fluorite-type NiSi₂ by HSE06 => cell volume V (Z = 4) 156.0 Å³, volume per atom 13.00 Å³
SnZr₃S₈ (P3̄m1, trigonal) by PBE+D3(BJ) => cell volume (12 atoms) 265.4 Å³
Cu₃Hg₂S₅ (R3m, rhombohedral) by HSE06 => volume of the conventional unit cell (hexagonal axes, Z = 3) 613.0 Å³
L21 GaTaRu₂ by r²SCAN => unit cell volume 232.6 Å³, number of formula units Z 4